r2SCAN+rVV10 gives Cs₂Tl₄Se₃ (space group P1̄, No. 2) a calculated density of 6.92 g/cm³, a formation energy with respect to competing phases of 25 meV atom⁻¹ and an atomisation energy per atom of 2.87 eV atom⁻¹.

r2SCAN predicts that Na₂Ni₃S₄ (space group Fddd, No. 70) has a calculated density of 3.58 g/cm³, a formation energy with respect to competing phases of 5 meV atom⁻¹ and an atomisation energy per atom of 3.85 eV atom⁻¹.